ordered Ba0.25Ca0.75O [Pm-3m, cubic] by DFT (PBEsol) (remark: doubtful: two programs disagree under PBEsol) -> formation energy referenced to the Fm-3m phases of BaO and CaO 185.0 meV/atom